formula, symmetry, method, calculated bandgap [eV], experiment
zinc-blende GaAs, "F4̄3m, #216", HSE06@PBE, 1.13, band gap 1.4 eV (zincblende)